Simulation summary

At the PBEsol level, CoMg2As2O8 [No. 2] shows a unit cell volume of 157.6 Å³, a number of atoms in the cell of 13 and a volume per atom of 12.12 Å³.